Calculated properties

According to MS-B86bl, a neutral interstitial Li atom in orthorhombic PtSiTi (space group Pnma) (24-atom cell) (remark: doubtful: the moment doesn't fit the electron count, so bands are partly filled on this k-mesh) has a calculated energy separation between the highest filled and lowest empty states of 0.000 eV.
According to DFT-PBEsol, F replacing O (site 5 of 7) in orthorhombic Ba2O22Ti13 (space group Cmce) (1 in 44) has a calculated energy separation between the highest filled and lowest empty states of 0.000 eV.
According to DFT-HSE06, Cs6Tl3Ti3Br16Cl2 (space group Cm) (middle pair) has a calculated energy separation between the highest filled and lowest empty states of 2.630 eV, a net spin magnetisation per cell of 3 μ_B and a maximum spin magnetic moment on a single atom of 0.914 μ_B.
According to DFT-PBEsol, Se substituting for O (site 2 of 2) in AuPO4 (space group C2/c) (4.17% Se) has a calculated energy separation between the highest filled and lowest empty states of 1.218 eV.
According to DFT-HSE06, Fe substituting for Ni in NiTa2O6 (space group P42/mnm) (1 in 4) has a calculated energy separation between the highest filled and lowest empty states of 1.892 eV, a net spin magnetisation per cell of 10 μ_B and a maximum spin magnetic moment on a single atom of 3.676 μ_B.